First-principles data

r²SCAN with HSE06 band edges gives N substituting for O (N_O) in Na2Sb4O7 in C2/c, monoclinic (crystallographic site 8f, atomic coordinates (0.21, 0.32, 0.04)) (remark: further charges may be stable) an unpaired-spin count for q = +2 of 1, an unpaired-spin count for q = +1 of 0.00, an unpaired-spin count for q = 0 of 1 and an unpaired-spin count for q = -1 of 0.00.
r²SCAN+rVV10 with HSE06 band edges predicts that vanadium substituting for Ge in alpha-germanium(II) telluride has an unpaired-spin count for q = 0 of 3.
r²SCAN with HSE06 band edges predicts that Fe substituting for Ti (Fe_Ti) in Ba4TiN4 in P-1, triclinic (remark: further charges may be stable) has an unpaired-spin count for q = +2 of 2, an unpaired-spin count for q = +1 of 3, an unpaired-spin count for q = 0 of 4 and an unpaired-spin count for q = -1 of 5.
r²SCAN with HSE06 band edges gives interstitial H in SrCu2O2 in I41/amd an unpaired-spin count for q = +1 of 0.00, an unpaired-spin count for q = 0 of 1 and an unpaired-spin count for q = -1 of 0.00.
r²SCAN with HSE06 band edges gives S on F's site in CaF2 in Pnma (site 4c at 0.48 0.25 0.84) (remark: further charges may be stable) an unpaired-spin count for q = +3 of 0.00, an unpaired-spin count for q = +2 of 1, an unpaired-spin count for q = +1 of 0.00, an unpaired-spin count for q = 0 of 1 and an unpaired-spin count for q = -1 of 0.00.
r²SCAN+rVV10 with HSE06 band edges predicts that S vacancy in Al4(P2S6)3 in C2 (site 4c at 0.08 0.02 0.76) (remark: further charges may be stable) has an unpaired-spin count for q = +1 of 1 and an unpaired-spin count for q = 0 of 0.00.
r²SCAN with HSE06 band edges gives Mo substituting for vanadium (Mo_V) in BaV8O21 in P-1, triclinic (lattice site 2i, frac. coords [0.46, 0.18, 0.08]) (remark: further charges may be stable) an unpaired-spin count for q = +1 of 0.00 and an unpaired-spin count for q = 0 of 1.
r²SCAN with HSE06 band edges predicts that C substituting for N (C_N) in antiperovskite Mg3BiN has an unpaired-spin count for q = 0 of 1 and an unpaired-spin count for q = -1 of 0.00.
r²SCAN with HSE06 band edges gives a Lu-on-Ta antisite defect (Lu_Ta) in fergusonite lutetium orthotantalate in C2/c, monoclinic (remark: further charges may be stable) an unpaired-spin count for q = 0 of 0.00, an unpaired-spin count for q = -1 of 1 and an unpaired-spin count for q = -2 of 0.00.
r²SCAN with HSE06 band edges predicts that N on O's site in α-SrSiO3 in C2/c (site 8f at 0.11 0.31 0.75) (remark: further charges may be stable) has an unpaired-spin count for q = 0 of 1 and an unpaired-spin count for q = -1 of 0.00.
r²SCAN with HSE06 band edges gives N substituting for Sb (N_Sb) in NbRuSb half-Heusler an unpaired-spin count for q = 0 of 0.00 and an unpaired-spin count for q = -1 of 1.
r²SCAN with HSE06 band edges predicts that a Ti self-interstitial (Ti_i) in brookite titanium(IV) oxide (remark: further charges may be stable) has an unpaired-spin count for q = +4 of 0.00, an unpaired-spin count for q = +3 of 1 and an unpaired-spin count for q = +2 of 0.00.